First-principles data

1. orthorhombic CaLaAgSe2S in No. 62: DFT (r2SCAN) volume of the conventional unit cell 602.2 Å³, number of atoms in the cell 24, volume per atom 25.09 Å³
2. cubic NaIn5Se4S4 in No. 216: r²SCAN+rVV10 volume of the conventional unit cell (Z = 4) 1391 Å³
3. tetragonal CsCrF4 in No. 123: r²SCAN+U volume of the conventional unit cell (6 atoms) 98.76 Å³
4. orthorhombic Y12Ni5Zn in No. 71: DFT (r2SCAN) volume of the conventional unit cell 877.0 Å³, number of formula units Z 2
5. monoclinic SnGe2Si11C2 in No. 8: DFT-PBE volume of the conventional unit cell 607.9 Å³, number of formula units Z 2
6. orthorhombic UIr in No. 63: DFT (r2SCAN) volume of the conventional unit cell 169.6 Å³, number of atoms in the cell 8
7. chalcopyrite ZnSnN2: PET-OMat-S+D3(BJ) (machine-learned potential) volume of the conventional unit cell (16 atoms) 217.8 Å³, volume per atom 13.61 Å³
8. tetragonal Y3PtAg2 in No. 123: DFT (r2SCAN) volume of the conventional unit cell (Z = 1) 137.2 Å³
9. monoclinic NaWF6 in No. 12: r²SCAN+U volume of the conventional unit cell 270.1 Å³, number of formula units Z 2, volume per atom 16.88 Å³
10. orthorhombic VOF in No. 62: hybrid DFT (HSE06) volume of the conventional unit cell 118.3 Å³, number of atoms in the cell 12, volume per atom 9.855 Å³
11. ScBSF4 in F-43m: SevenNet-0 (machine-learned potential) volume of the conventional unit cell (Z = 4) 339.8 Å³
12. tetragonal TaVH4 in No. 123: DFT (r2SCAN) volume of the conventional unit cell (6 atoms) 42.12 Å³
13. monoclinic Si2Te5 in No. 12: DFT-PBEsol (remark: doubtful: it relaxed to a cell whose proportions differ from the given one's by over 8%) volume of the conventional unit cell (Z = 2) 415.6 Å³
14. W3TiS7Te in P3m1: rev-vdW-DF2 volume of the conventional unit cell 227.7 Å³, number of formula units Z 1
15. rhombohedral ScSbS3 in No. 160: r²SCAN+D4 volume of the conventional unit cell (hexagonal axes) 341.8 Å³, number of atoms in the cell 15
16. tetragonal Y3Ru2In in No. 123: SOGGA volume of the conventional unit cell (Z = 1) 126.2 Å³, volume per atom 21.03 Å³
17. orthorhombic HSF in No. 19: HSE06+D3 volume of the conventional unit cell 161.0 Å³, number of atoms in the cell 12
18. CaAg2SnTe4 in I-42m: SevenNet-l3i5 (machine-learned potential) volume of the conventional unit cell (16 atoms) 584.2 Å³
19. triclinic Ca3GeSi2O9 in No. 2: DFT (r2SCAN) volume of the conventional unit cell 408.9 Å³, number of formula units Z 2
20. β-K2CO3: hybrid DFT (HSE06) volume of the conventional unit cell (24 atoms) 385.2 Å³
21. monoclinic Zr3TiO6Se2 in No. 6: MACE-MPA-0+D3(BJ) (machine-learned potential) volume of the conventional unit cell (12 atoms) 181.1 Å³
22. cubic YPd2 in No. 227: PET-OMat-S (machine-learned potential) volume of the conventional unit cell (24 atoms) 455.9 Å³
23. triclinic Sn2MoF8 in No. 2: r²SCAN+U+rVV10 volume of the conventional unit cell (Z = 1) 166.7 Å³
24. hexagonal Zn2InGaO5 in No. 194: hybrid DFT (HSE06) volume of the conventional unit cell 211.5 Å³, number of formula units Z 2, volume per atom 11.75 Å³
25. rock-salt SnSe in Fm-3m: rev-vdW-DF2 volume of the conventional unit cell (Z = 4) 218.8 Å³, volume per atom 27.35 Å³
26. cubic FeRh2In in No. 225: PET-OMat-S (machine-learned potential) volume of the conventional unit cell (Z = 4) 244.6 Å³
27. L21 Pd2TiIn: rVV10 volume of the conventional unit cell 273.9 Å³, number of atoms in the cell 16, volume per atom 17.12 Å³
28. rhombohedral In2Al3As5 in No. 160: GFN1-xTB (tight binding) volume of the conventional unit cell (hexagonal axes, 30 atoms) 708.9 Å³, volume per atom 23.63 Å³
29. La2SbSe in Imma: SevenNet-0 (machine-learned potential) volume of the conventional unit cell 1022 Å³, number of formula units Z 8
30. hexagonal WC in P-6m2: DFT (r2SCAN) volume of the conventional unit cell 20.82 Å³, number of formula units Z 1
31. hexagonal Na2ZnTaO4 in No. 187: PW91 volume of the conventional unit cell 114.9 Å³, number of formula units Z 1, volume per atom 14.36 Å³
32. NiCu2Sn in Pmmn: DFT-PBE volume of the conventional unit cell 112.4 Å³, number of atoms in the cell 8